First-principles data

Q: What does DFT-r2SCAN give for Ac9Ca18P8NBr36 (P3m1)?
A: The unit cell volume (Z = 1) is 2439 Å³.

Q: What does DFT-r2SCAN give for N3O16Zr4P2HF10 (P1)?
A: The unit cell volume (Z = 1) is 667.1 Å³.

Task: estimate the r2SCAN+rVV10 result for Sc2SiS (R-3m).
Answer: unit cell volume (hexagonal axes, Z = 3) 228.2 Å³

Task: estimate the PET-OMat-S (machine-learned potential) result for LaGa3 (C2/m).
Answer: unit cell volume (16 atoms) 352.0 Å³

Task: estimate the PET-OMAD-S (machine-learned potential) result for HfLu3N4 (Cmmm).
Answer: unit cell volume 196.5 Å³, number of atoms in the cell 16 and volume per atom 12.28 Å³

Task: estimate the DFT-r2SCAN result for AuCo2Ti3 (P4/mmm).
Answer: unit cell volume (6 atoms) 87.12 Å³ and volume per atom 14.52 Å³

Q: What does optB88-vdW give for Hg2CdMgTe4 (I-42m)?
A: The unit cell volume is 574.8 Å³, the number of atoms in the cell is 16 and the volume per atom is 35.93 Å³.

Q: What does DFT-PBEsol give for Sr5Te4Se (C2/m)?
A: The unit cell volume is 697.5 Å³ and the number of formula units Z is 2.